Simulation summary

formula & symmetry & system & functional & strain energy E_s [meV per atom] & avg. in-plane stress (+ = tension) [GPa] \\
\hline
zinc-blende ZnS & F-43m & -0.5% biaxial strain in the (111) plane & Stillinger-Weber (force field) & 0.324 & -0.544 \\